Simulation summary

Within vdW-DF3-opt2, the (10-10) surface of TiNb2Ru3 [P-3m1] (7.6 Å film) (remark: doubtful: it includes the strain energy of another functional's geometry) is found to have a surface energy σ of 2.60 J/m².

A neutral Sb interstitial in GeSb2Se4 [R3m] (28-atom cell, from the pure elements) was studied in rev-vdW-DF2, where its formation energy equals 2.41 eV.

Within DFT (r2SCAN), trigonal Tb2ErN3 [#164] is found to have a formation enthalpy of -1.98 eV per atom.

Within r²SCAN+rVV10, hexagonal MoRu5 [#189] is found to have a density of states N(E) averaged over approximately EF ± 0.2 eV of 0.743 states/eV per atom.

ScZrPt6 [P4/mmm] was studied in DFT (r2SCAN) (remark: metallic, and in good metals electrons carry most of the heat), where its Pugh's ratio B/G equals 2.24, its longitudinal wave speed cL equals 4.65 km s⁻¹, its shear wave velocity equals 2.46 km s⁻¹, its mean sound velocity vm equals 2.75 km s⁻¹, its θD equals 325 K and its minimum lattice thermal conductivity κ_min equals 0.84 W/mK.

Within r²SCAN+rVV10 with HSE06 band edges, H_i in cubic HgCd7Te8 [#216] (at the chemical potential limit most favorable to the defect) is found to have an E_form at the VBM (q = +1) of 1.07 eV and an E_form at the VBM (q = -1) of 3.25 eV.

Within DFT (LDA), the (11-20) face of trigonal NaLiZnTe2 [#156] (13.3 Å thick film) is found to have a surface electron affinity χ of 3.63 eV.

Within DFT-PBEsol, orthorhombic Ti15Al6Bi2As [#69] is found to have a formation enthalpy of -0.35 eV per atom.

Within DFT (r2SCAN), Ca2Y2Rh3 [R-3m] is found to have an ε″ (interband, 3 eV) of 7.6 and an ε″ (interband, 5 eV) of 7.7.

tetragonal Mg2PbSe4 [#121] was studied in DFT (LDA), where its elastic constant C33 equals 50.41 GPa, its elastic constant C44 equals 21.20 GPa, its ν_VRH equals 0.291, its longitudinal sound speed in the polycrystalline material equals 2.886 km s⁻¹, its transverse elastic wave velocity in the polycrystal equals 1.567 km s⁻¹ and its Debye temperature derived from elastic moduli equals 173.6 K.

Within r²SCAN+rVV10, orthorhombic BaCa3Ni [#31] is found to have a DOS at EF of 0.64 per eV per atom.

tetragonal In4AlP4As [#119] (under 1 GPa pressure) was studied in PET-OMAD-S (machine-learned potential) (remark: without LO-TO splitting), where its top zone-centre optical mode equals 407 cm-1.

tetragonal Y2Rh3IrGe4 [#115] was studied in DFT (r2SCAN) (remark: metallic, and in good metals electrons carry most of the heat), where its Pugh's ratio B/G equals 2.00, its longitudinal wave speed cL equals 5.20 km s⁻¹, its shear wave velocity equals 2.85 km s⁻¹, its mean sound velocity vm equals 3.18 km s⁻¹, its θD equals 365 K and its minimum lattice thermal conductivity κ_min equals 0.90 W/mK.

Electrons in LaBiO3 [Pnma] was studied in HSE06 with spin–orbit coupling, where its thermopower S with 1e+18 carriers/cm³ at 300 K equals -698 μV/K, its thermopower S with 1e+19 carriers/cm³ at 300 K equals -500 μV/K, its thermopower S with 1e+20 carriers/cm³ at 300 K equals -304 μV/K and its thermopower S with 1e+21 carriers/cm³ at 300 K equals -125 μV/K.

Within DFT (r2SCAN), tetragonal BaAu2SnGe [#129] is found to have an ε″ (interband, 3 eV) of 11 and an ε″ (interband, 5 eV) of 6.8.

Within DFT (r2SCAN), a-Y0.67Hf0.26Zr0.07O0.764N0.6 (remark: a learned potential made the glass) is found to have an εs of 21.847.

rhombohedral Cs4CrGeBr12 [#166] ([0001] axis strained uniaxially by -1.5%) was studied in CHGNet 0.3.0 (machine-learned potential), where its volume per atom equals 36.1 Å^3/atom.

Electron transport in tetragonal In2Te2S [#109] was studied in HSE06 with spin–orbit coupling, where its (PF/τ)_max (300 K) equals 12 ×10¹⁰ W/(m K² s), its (PF/τ)_max (600 K) equals 28 ×10¹⁰ W/(m K² s) and its (PF/τ)_max (900 K) equals 39 ×10¹⁰ W/(m K² s).

Within DFT (r2SCAN), monoclinic KLiTiN2 [#12] is found to have a ΔE_hull of 29 meV per atom, an atomization energy per atom of 4.39 eV per atom and a ρ_calc of 2.78 g/cm3.

CuAlTeSe [Cc] (light: 520, lifetime: 1, gap: HSE06, bands: semilocal) was studied in a photovoltaic cell's simulation (drift-diffusion, with HSE06's gap and AMSET on r²SCAN's bands), where its monochromatic cell efficiency η at 520 nm equals 58.5 %, its PV cell open circuit voltage under laser light (λ = 520 nm) equals 1.67 V, its zero-bias spectral responsivity (SR) at a laser wavelength of 520 nm equals 402 mA/W and its fill factor under 520 nm laser illumination equals 87 %.

The (11-20) surface of YNi4ZnSn2 [R-3m] (8.4 Å film) was studied in DFT (r2SCAN), where its E_vac − EF equals 4.35 eV.

orthorhombic ErMn4Fe2Sn6 [#35] was studied in DFT (r2SCAN), where its formation enthalpy equals -0.15 eV per atom.

Neutral H_i in tetragonal Ca2Zn3InGa4 [#115] (cell size N_atoms = 30) was studied in MGGAC, where its density of states N(E) averaged over approximately EF ± 0.4 eV equals 0.266 states/eV per atom.

Within DFT (r2SCAN), hexagonal Y3Mg3Ir2Ag [#189] is found to have a Drude plasma energy ħΩ_p of 3.26 eV, a square root of the mean-square Fermi velocity of 3.73 ×10⁵ m/s, a λ × ρ0 of 19.5 ×10⁻¹⁶ Ω m², a smallest principal plasma frequency of 2.68 eV, a maximum plasma frequency of 4.17 eV and an electrical resistivity times electron mean free path (ρ·λ) for transport along the best axis of 11.4 ×10⁻¹⁶ Ω m².

monoclinic Mg2TaNi3Bi3 [#9] was studied in r²SCAN shifted to the HSE06 gap with spin–orbit coupling, where its zero-frequency electronic refractive index equals 5.24, its ε∞ equals 27.4, its refractive index n (λ = 589 nm) equals 4.19, its Δn(λ → ∞) equals 0.108, its double refraction for 589 nm light equals 0.173 and its optical absorption edge at 1 μm⁻¹ (direct transitions only) equals 0.59 eV.

Within DFT (r2SCAN), LiCaN [Pnma] (at 300 K) is found to have a median mean free path (MFP) of heat-conducting phonons of 24 nm, a thermal-conductivity-weighted median phonon group velocity of 4.0 km s⁻¹ and a median phonon scattering time for heat-carrying modes of 5.5 ps.

Within vdW-DF3-opt2, monoclinic Ag2In2GeSe6 [#9] is found to have a formation enthalpy of -0.32 eV per atom.

Within DFT (r2SCAN), a neutral Bi vacancy in SrBiO3 [P21/c] is found to have a total magnetic moment difference (cell with one vacancy minus perfect cell) of 0.00 Bohr magnetons.

Within DFT (r2SCAN), tetragonal NiRh4In5 [#123] (remark: metallic, and in good metals electrons carry most of the heat) is found to have a Pugh's ratio B/G of 2.80, a longitudinal wave speed cL of 4.76 km s⁻¹, a shear wave velocity of 2.34 km s⁻¹, a mean sound velocity vm of 2.63 km s⁻¹, a θD of 309 K and a minimum lattice thermal conductivity κ_min of 0.82 W/mK.

Within DFT (r2SCAN), orthorhombic Hf5Ni2Pt [#72] is found to have a DOS(EF) (with SOC) of 0.95 per eV per atom and an atomization energy per atom with SOC of 6.08 eV per atom.

Within r²SCAN+U, hexagonal TlNiF3 [P63/mmc] is found to have an average volume of thallium atoms by Bader partitioning of 24.8 Å³, an average volume of nickel atoms by Bader partitioning of 8.7 Å³ and an average volume of fluorine atoms by Bader partitioning of 12.5 Å³.

Within DFT (r2SCAN), cubic PdP2 [#205] (absolute temperature 300 K) is found to have a frequency ω at which the normalized cumulative κL reaches 50% of 95 cm-1 and a frequency ω at which the normalized cumulative κL reaches 90% of 163 cm-1.